With r2SCAN, we obtain for TlBiTiSnO6 in No. 160 a total magnetic moment of 0.00 μB per formula unit.
With r2SCAN+rVV10, we obtain for YIn3S6 in No. 11 a net moment per formula unit of 0.00 μB.
Calculations on TlTi2SbS4 in No. 166 with r2SCAN yield a magnetic moment of 0.00 μB/formula unit.
Calculations on Cs2UNp2Se6 in No. 12 with r2SCAN+rVV10 yield a magnetic moment per formula unit of 0.00 μB.
With r2SCAN+rVV10, we obtain for Cs4TeS5 in No. 1 a total magnetic moment per formula unit of 0.00 μ_B.
Calculations on BaRe2P2 in I4/mmm with r2SCAN yield a total spin moment per formula unit of 0.00 μB.
With rev-vdW-DF2, we obtain for PbBi2Se4 in No. 166 a total spin moment of 0.00 μB/formula unit.
Calculations on Sr2CrOsO6 in No. 225 with r2SCAN+U yield a magnetic moment per formula unit of 0.00 μB.
With r2SCAN, we obtain for V2CuAl3 in No. 194 a net moment per formula unit of 0.00 μB.
With r2SCAN, we obtain for Y2MoCrC3 in No. 8 a magnetic moment of 0.9 μB per formula unit.
Calculations on TiFe4Ga8 in No. 139 with r2SCAN yield a total magnetic moment per formula unit of 6.4 μB.
Calculations on VHfS2Se2 in No. 164 with r2SCAN (remark: another spin order may be lower) yield a magnetic moment per formula unit of 1.06 μB.
With vdW-DF-cx, we obtain for NiO in No. 225 (remark: not the ground state) a net magnetic moment of 1.49 μB/formula unit.
With PBEsol, we obtain for Ru2Co11NiZn2 in No. 139 (remark: another spin order may be lower) a magnetic moment per formula unit of 11.71 μB.
With PBEsol, we obtain for ZrFeS2 in No. 51 (remark: not the ground state) a magnetic moment per formula unit of 2.47 μB.
With r2SCAN+rVV10, we obtain for Zn4Te3Se in No. 215 a net moment per formula unit of 0.00 μB.
With PBE, we obtain for Fe3MnB2 in No. 42 a magnetic moment per formula unit of 6.37 μB.
Calculations on TaV2Pd8 in No. 12 with r2SCAN yield a magnetic moment of 0.00 μB per formula unit.
Calculations on In4Bi3 in No. 11 with r2SCAN+rVV10 yield a total magnetic moment of 0.00 μB/formula unit.
With r2SCAN, we obtain for Sc6ZrTi in No. 25 (remark: another spin order may be lower) a net magnetic moment of 3.02 μB/formula unit.
Calculations on K3Cu2Cl9 in No. 164 with r2SCAN yield a total magnetic moment of 0.00 μB per formula unit.
With r2SCAN, we obtain for SiBO2N in No. 46 a magnetic moment of 0.00 μB/formula unit.
With PBEsol, we obtain for Co4N in Pm-3m a total spin moment of 6.18 μB/formula unit.
Calculations on Sr3Al2O6 in No. 14 with r2SCAN+rVV10 yield a total magnetic moment of 0.00 μB per formula unit.